ordered Mg₀.₄Cd₀.₆O (R3m) by GGA-PBEsol => unit cell volume (hexagonal axes) 433.5 Å³, number of atoms in the cell 30
Bi₅SbSe₄Te₅ (Cm) by SevenNet-l3i5+D3(BJ) (machine-learned potential) => unit cell volume (Z = 2) 926.9 Å³, volume per atom 30.90 Å³
Ag₂MgHfSe₄ (P3̄m1) by PET-OMat-S (machine-learned potential) => cell volume V 203.5 Å³, number of formula units Z 1, volume per atom 25.43 Å³
Ca₂LaNaSe₄ (Cmmm) by PET-OMAD-S (machine-learned potential) => conventional cell volume 423.7 Å³, number of atoms in the cell 16, volume per atom 26.48 Å³
Fe₃CoPt₃Ni₅ (Pmm2) by EAM (force field) => volume of the unit cell 140.5 Å³, number of atoms in the cell 12
La₂CoFeO₆ (C2/m) by r²SCAN+U => unit-cell volume 231.6 Å³, number of formula units Z 2
Cu6FeSnS8 (F-43m) by r²SCAN => volume of the unit cell 1180 Å³, number of formula units Z 4
Ti₂SnC MAX phase by r²SCAN => unit cell volume 119.2 Å³, number of formula units Z 2
ScCu₃In₂O₆ (P3̄m1) by PET-MAD-S 1.6 (machine-learned potential) => cell volume (Z = 1) 160.0 Å³
NaSrRu8O16 (P4/m) by r²SCAN => volume of the unit cell (26 atoms) 277.7 Å³
Pt2GaB2 (Cmmm) by r²SCAN => unit cell volume (Z = 2) 126.7 Å³, volume per atom 12.67 Å³
AgHg2GaSeS3 (Cm) by PET-OMAD-S (machine-learned potential) => unit cell volume (16 atoms) 381.9 Å³
TiTa₅Ni₂ (P4̄m2) by HSE => cell volume V (Z = 1) 127.7 Å³
RbLiGeF₆ (P312) by PET-MAD-S 1.6 (machine-learned potential) => conventional cell volume (9 atoms) 138.4 Å³, volume per atom 15.37 Å³
Mg₃Pd₃In₂ (Immm) by r²SCAN => cell volume (Z = 2) 297.6 Å³
RbLiO (Pnma) by rev-vdW-DF2 => conventional cell volume 203.6 Å³, number of formula units Z 4, volume per atom 16.97 Å³
alpha-Li₃CrF₆ by HSE => volume of the unit cell 402.8 Å³, number of formula units Z 4
NaMg₂InS₄ (I4̄2m) by PET-OMAD-S (machine-learned potential) => volume of the unit cell (16 atoms) 390.0 Å³
K₂BaSiS₄ (I4̄2m) by HSEsol => cell volume V 417.8 Å³, number of formula units Z 2, volume per atom 26.11 Å³
PdCuZn₄ (C2/m) by r²SCAN+SOC => volume of the unit cell (12 atoms) 161.5 Å³
In₃AlP₃N (Pmm2) by HSE => volume of the unit cell (8 atoms) 167.9 Å³, volume per atom 20.98 Å³
MgNb₂Rh₃ (P4/mmm) by r²SCAN => unit-cell volume 92.49 Å³, number of atoms in the cell 6, volume per atom 15.42 Å³
Ti₂Co₃NiGe₄ (C222) by r²SCAN => volume of the unit cell (20 atoms) 274.3 Å³
Nb₃TiMo₄ (P4/mmm) by MACE-MPA-0 (machine-learned potential) => volume of the unit cell (8 atoms) 133.9 Å³
CaSe₂ (I4/mmm) by r²SCAN+rVV10 => unit cell volume 158.4 Å³, number of atoms in the cell 6, volume per atom 26.40 Å³
ScAlInN₃ (Cc) by GGA-PBE => unit cell volume 325.5 Å³, number of atoms in the cell 24
TaRuCu₃Pt (R3m) by r²SCAN => cell volume V (hexagonal axes, Z = 3) 242.1 Å³, volume per atom 13.45 Å³
α-Zr by EAM (force field) => unit cell volume (2 atoms) 46.37 Å³, volume per atom 23.19 Å³
InGaNSb (R3m) by PBE+D3(BJ) => unit cell volume (hexagonal axes) 260.7 Å³, number of formula units Z 3
AuSn₃Te₂ (I4/mmm) by r²SCAN+rVV10 => unit cell volume (Z = 2) 335.4 Å³
YSc₂Ge₄ (Immm) by GGA-PBEsol => volume of the unit cell 271.7 Å³, number of formula units Z 2
Pt₅SnSb (P4/mmm) by PET-OMat-S (machine-learned potential) => unit cell volume 126.1 Å³, number of atoms in the cell 7